Computed values

Compound, Space group, Functional, Result
BaNi2As4, Fddd, r2SCAN, zz component of the Ba electric-field-gradient tensor in its principal axis system 4.34 ×10²¹ V/m²; asymmetry parameter η of the Ba EFG tensor 0.60; magnitude of the Ba quadrupole coupling constant 24.8 MHz; frequency of the uppermost Ba NQR line 13.1 MHz; zz component of the Ni electric-field-gradient tensor in its principal axis system -1.54 ×10²¹ V/m²; asymmetry parameter η of the Ni EFG tensor 0.58
Cs2KPb2Cl7, I4/mmm, r2SCAN+rVV10, zz component of the Cs electric-field-gradient tensor in its principal axis system -4.57 ×10²¹ V/m²; asymmetry parameter η of the Cs EFG tensor 0.00; magnitude of the Cs quadrupole coupling constant 0.379 MHz; frequency of the uppermost Cs NQR line 0.081 MHz; zz component of the K electric-field-gradient tensor in its principal axis system 0.26 ×10²¹ V/m²; asymmetry parameter η of the K EFG tensor 0.00
Tl2TeCl6, Fm-3m, r2SCAN+rVV10, zz component of the Tl electric-field-gradient tensor in its principal axis system 0.00 ×10²¹ V/m²; zz component of the Te electric-field-gradient tensor in its principal axis system 0.00 ×10²¹ V/m²; zz component of the Cl electric-field-gradient tensor in its principal axis system 14.2 ×10²¹ V/m²; asymmetry parameter η of the Cl EFG tensor 0.00; magnitude of the Cl quadrupole coupling constant 28.0 MHz; frequency of the uppermost Cl NQR line 14.0 MHz
Y2InN, R-3m, r2SCAN, zz component of the N electric-field-gradient tensor in its principal axis system 0.11 ×10²¹ V/m²; asymmetry parameter η of the N EFG tensor 0.00; magnitude of the N quadrupole coupling constant 0.054 MHz; frequency of the uppermost N NQR line 0.041 MHz
Pu2I3F, C2/m, r2SCAN+rVV10, zz component of the F electric-field-gradient tensor in its principal axis system -2.94 ×10²¹ V/m²; asymmetry parameter η of the F EFG tensor 0.34
MoGaAl4, Cmc21, r2SCAN, zz component of the Mo electric-field-gradient tensor in its principal axis system 7.11 ×10²¹ V/m²; asymmetry parameter η of the Mo EFG tensor 0.76; magnitude of the Mo quadrupole coupling constant 3.78 MHz; frequency of the uppermost Mo NQR line 1.04 MHz; zz component of the Ga electric-field-gradient tensor in its principal axis system -2.97 ×10²¹ V/m²; asymmetry parameter η of the Ga EFG tensor 0.96
SrMg11, I41/amd, r2SCAN, zz component of the Sr electric-field-gradient tensor in its principal axis system -0.30 ×10²¹ V/m²; asymmetry parameter η of the Sr EFG tensor 0.00; magnitude of the Sr quadrupole coupling constant 2.19 MHz; frequency of the uppermost Sr NQR line 0.366 MHz
MnCoGe, P-62m, r2SCAN, zz component of the Mn electric-field-gradient tensor in its principal axis system -1.12 ×10²¹ V/m²; asymmetry parameter η of the Mn EFG tensor 0.56; magnitude of the Mn quadrupole coupling constant 8.93 MHz; frequency of the uppermost Mn NQR line 2.54 MHz; zz component of the Co electric-field-gradient tensor in its principal axis system 3.95 ×10²¹ V/m²; asymmetry parameter η of the Co EFG tensor 0.62
Pd6Pt2Sb, Immm, r2SCAN, zz component of the Sb electric-field-gradient tensor in its principal axis system 5.26 ×10²¹ V/m²; asymmetry parameter η of the Sb EFG tensor 0.33; magnitude of the Sb quadrupole coupling constant 69.1 MHz; frequency of the uppermost Sb NQR line 20.3 MHz
KSrVO4, Pnma, r2SCAN, zz component of the K electric-field-gradient tensor in its principal axis system -1.28 ×10²¹ V/m²; asymmetry parameter η of the K EFG tensor 0.65; magnitude of the K quadrupole coupling constant 1.87 MHz; frequency of the uppermost K NQR line 0.997 MHz; zz component of the Sr electric-field-gradient tensor in its principal axis system -6.73 ×10²¹ V/m²; asymmetry parameter η of the Sr EFG tensor 0.97
YCo2Ga3, P6/mmm, r2SCAN, zz component of the Ga electric-field-gradient tensor in its principal axis system -10.3 ×10²¹ V/m²; asymmetry parameter η of the Ga EFG tensor 0.47; magnitude of the Ga quadrupole coupling constant 42.6 MHz; frequency of the uppermost Ga NQR line 22.1 MHz
Nd3CuSnS7, P63, r2SCAN, zz component of the Cu electric-field-gradient tensor in its principal axis system 8.58 ×10²¹ V/m²; asymmetry parameter η of the Cu EFG tensor 0.00; magnitude of the Cu quadrupole coupling constant 45.7 MHz; frequency of the uppermost Cu NQR line 22.8 MHz; zz component of the Sn electric-field-gradient tensor in its principal axis system -3.06 ×10²¹ V/m²; asymmetry parameter η of the Sn EFG tensor 0.00
Li2NiNpO6, P1, r2SCAN+U, zz component of the Ni electric-field-gradient tensor in its principal axis system 1.53 ×10²¹ V/m²; asymmetry parameter η of the Ni EFG tensor 0.13; magnitude of the Ni quadrupole coupling constant 5.98 MHz; frequency of the uppermost Ni NQR line 3.00 MHz
Ag2ZnScF7, Imm2, r2SCAN, zz component of the Zn electric-field-gradient tensor in its principal axis system -2.93 ×10²¹ V/m²; asymmetry parameter η of the Zn EFG tensor 0.13; magnitude of the Zn quadrupole coupling constant 8.65 MHz; frequency of the uppermost Zn NQR line 2.58 MHz; zz component of the Sc electric-field-gradient tensor in its principal axis system 2.56 ×10²¹ V/m²; asymmetry parameter η of the Sc EFG tensor 0.48
YNiC, P42/mmc, r2SCAN, zz component of the Y electric-field-gradient tensor in its principal axis system -5.04 ×10²¹ V/m²; asymmetry parameter η of the Y EFG tensor 0.00; zz component of the Ni electric-field-gradient tensor in its principal axis system -4.54 ×10²¹ V/m²; asymmetry parameter η of the Ni EFG tensor 0.58; magnitude of the Ni quadrupole coupling constant 17.8 MHz; frequency of the uppermost Ni NQR line 9.39 MHz
PdAuS2, R-3m, r2SCAN, zz component of the S electric-field-gradient tensor in its principal axis system 1.35 ×10²¹ V/m²; asymmetry parameter η of the S EFG tensor 0.00; magnitude of the S quadrupole coupling constant 2.27 MHz; frequency of the uppermost S NQR line 1.13 MHz
Ca2YNbO6, P21/c, r2SCAN, zz component of the Nb electric-field-gradient tensor in its principal axis system -2.64 ×10²¹ V/m²; asymmetry parameter η of the Nb EFG tensor 0.90; magnitude of the Nb quadrupole coupling constant 20.4 MHz; frequency of the uppermost Nb NQR line 3.17 MHz
YInGa2S6, C2/c, r2SCAN, zz component of the Ga electric-field-gradient tensor in its principal axis system -2.30 ×10²¹ V/m²; asymmetry parameter η of the Ga EFG tensor 0.87; magnitude of the Ga quadrupole coupling constant 9.53 MHz; frequency of the uppermost Ga NQR line 5.33 MHz
NaCeSn, P63/mmc, r2SCAN, zz component of the Na electric-field-gradient tensor in its principal axis system 0.48 ×10²¹ V/m²; asymmetry parameter η of the Na EFG tensor 0.01; magnitude of the Na quadrupole coupling constant 1.20 MHz; frequency of the uppermost Na NQR line 0.598 MHz; zz component of the Sn electric-field-gradient tensor in its principal axis system -3.65 ×10²¹ V/m²; asymmetry parameter η of the Sn EFG tensor 0.03
Ni7GeSi2, I4/mmm, r2SCAN, zz component of the Ge electric-field-gradient tensor in its principal axis system -2.20 ×10²¹ V/m²; asymmetry parameter η of the Ge EFG tensor 0.00; magnitude of the Ge quadrupole coupling constant 10.4 MHz; frequency of the uppermost Ge NQR line 1.74 MHz; zz component of the Si electric-field-gradient tensor in its principal axis system 0.00 ×10²¹ V/m²
CaY3Mg4, P4/mmm, r2SCAN, zz component of the Ca electric-field-gradient tensor in its principal axis system 0.24 ×10²¹ V/m²; asymmetry parameter η of the Ca EFG tensor 0.00; magnitude of the Ca quadrupole coupling constant 0.235 MHz; frequency of the uppermost Ca NQR line 0.050 MHz; zz component of the Mg electric-field-gradient tensor in its principal axis system 0.25 ×10²¹ V/m²; asymmetry parameter η of the Mg EFG tensor 0.94
Y2MgRh4P3, P-4m2, r2SCAN, zz component of the Y electric-field-gradient tensor in its principal axis system 4.46 ×10²¹ V/m²; asymmetry parameter η of the Y EFG tensor 0.56; zz component of the Mg electric-field-gradient tensor in its principal axis system -1.07 ×10²¹ V/m²; asymmetry parameter η of the Mg EFG tensor 0.00; magnitude of the Mg quadrupole coupling constant 5.13 MHz; frequency of the uppermost Mg NQR line 1.54 MHz
Ca2BiH, P4/nmm, r2SCAN, zz component of the Bi electric-field-gradient tensor in its principal axis system 0.95 ×10²¹ V/m²; asymmetry parameter η of the Bi EFG tensor 0.00; magnitude of the Bi quadrupole coupling constant 9.65 MHz; frequency of the uppermost Bi NQR line 1.61 MHz; zz component of the H electric-field-gradient tensor in its principal axis system -0.012 ×10²¹ V/m²; asymmetry parameter η of the H EFG tensor 0.00
KAtO3, R3m, r2SCAN, zz component of the K electric-field-gradient tensor in its principal axis system 0.094 ×10²¹ V/m²; asymmetry parameter η of the K EFG tensor 0.00; magnitude of the K quadrupole coupling constant 0.136 MHz; frequency of the uppermost K NQR line 0.068 MHz; zz component of the At electric-field-gradient tensor in its principal axis system -52.0 ×10²¹ V/m²; asymmetry parameter η of the At EFG tensor 0.00